{"compound": "Fr2NaMgF6", "space_group": "Fm-3m, No. 225", "method": "r2SCAN", "site moments (Fr) [μB]": 0.08, "site moments (F) [μB]": 0.14}
{"compound": "Fe2Co13", "space_group": "P-1, No. 2", "method": "r2SCAN", "site moments (Fe) [μB]": 2.91}
{"compound": "Y2Co3Si", "space_group": "R-3m, No. 166", "method": "r2SCAN", "site moments (Y) [μB]": -0.19, "site moments (Co) [μB]": 1.28}
{"compound": "CeNpN3", "space_group": "Pnma, No. 62", "method": "r2SCAN", "site moments (Ce) [μB]": 0.75, "site moments (Np) [μB]": 1.20}
{"compound": "BaEuI2Br2", "space_group": "P2/c, No. 13", "method": "r²SCAN+rVV10", "site moments (Eu) [μB]": 6.91}
{"compound": "Rb2KMnCl6", "space_group": "P21/c, No. 14", "method": "r²SCAN+U+rVV10", "site moments (Mn) [μB]": 3.77}
{"compound": "Cs3Rb3VI8", "space_group": "R-3m, No. 166", "method": "r²SCAN+U+rVV10", "site moments (V) [μB]": 2.75}
{"compound": "MnPaTiO6", "space_group": "C2/c, No. 15", "method": "r²SCAN+U", "site moments (Mn) [μB]": 3.41}
{"compound": "TiMnRh2", "space_group": "P4/mmm", "method": "r2SCAN", "site moments (Ti) [μB]": -0.12, "site moments (Mn) [μB]": 3.97, "site moments (Rh) [μB]": 0.51}
{"compound": "Na6Mn2V4O15", "space_group": "P2/c, No. 13", "method": "r²SCAN+U", "site moments (Mn) [μB]": 4.17}
{"compound": "Ti3NbO8", "space_group": "P2/m, No. 10", "method": "r²SCAN+U", "site moments (Nb) [μB]": 0.07}
{"compound": "TiVCrMn", "space_group": "P4mm, No. 99", "method": "r2SCAN", "site moments (Ti) [μB]": -0.68, "site moments (V) [μB]": -1.69, "site moments (Cr) [μB]": 2.03, "site moments (Mn) [μB]": 2.71}
{"compound": "Li3Ce3USe8", "space_group": "R-3m, No. 166", "method": "r²SCAN+rVV10", "site moments (Ce) [μB]": 1.00, "site moments (U) [μB]": 1.98}
{"compound": "TlMgUBr6", "space_group": "P-31c, No. 163", "method": "r²SCAN+U", "site moments (U) [μB]": 2.79}
{"compound": "Ba2GaSi", "space_group": "P21/m", "method": "r2SCAN", "site moments (Ga) [μB]": 0.08}
{"compound": "Ti2AgC", "space_group": "R-3m", "method": "r2SCAN", "site moments (Ti) [μB]": 0.12, "site moments (Ag) [μB]": 0.07}
{"compound": "Sc4IrBi2", "space_group": "I4/mcm, No. 140", "method": "r2SCAN", "site moments (Sc) [μB]": 0.13, "site moments (Ir) [μB]": -0.06}
{"compound": "MoMn3Pt12", "space_group": "P4/mmm", "method": "r2SCAN", "site moments (Mo) [μB]": 0.65}
{"compound": "Rb5Ce2Br12", "space_group": "C2/m", "method": "r²SCAN+U", "site moments (Ce) [μB]": 0.64}
{"compound": "CsPuRuO6", "space_group": "Imma", "method": "r²SCAN+U", "site moments (Pu) [μB]": 2.20}
{"compound": "CaLa2Ga2", "space_group": "P4/mbm", "method": "r2SCAN", "site moments (Ca) [μB]": 0.10, "site moments (La) [μB]": 0.12}
{"compound": "K3CePu3Se8", "space_group": "R-3m, No. 166", "method": "r²SCAN+rVV10", "site moments (Ce) [μB]": 0.68, "site moments (Pu) [μB]": 4.70}